{"formula": "Ba4Au2Sc2HfO8", "sg": "I4/mmm", "xc": "QSGW with the vertex", "quasiparticle band gap from QSGW including vertex corrections [eV]": 2.96, "smallest direct gap in vertex-corrected quasiparticle self-consistent GW [eV]": 3.48}